With r2SCAN+D3(BJ), we obtain for C8H32N4O16P4 in #82 (under an applied pressure of 2 GPa) (remark: without LO-TO splitting) a highest-frequency Γ mode without LO–TO splitting of 3446 cm⁻¹.
Calculations on TiTaW4 in Cmmm with PET-OMAD-S (machine-learned potential) (remark: without LO-TO splitting) yield a highest-frequency Γ mode without LO–TO splitting of 249 cm⁻¹.
Calculations on Ba2Rh2Si3Ge3 in #5 with PBEsol (remark: without LO-TO splitting) yield a highest-frequency Γ mode without LO–TO splitting of 346 cm⁻¹.
With r2SCAN+U, we obtain for Ti3O5 in #9 (remark: without LO-TO splitting) a highest-frequency Γ mode without LO–TO splitting of 715 cm⁻¹.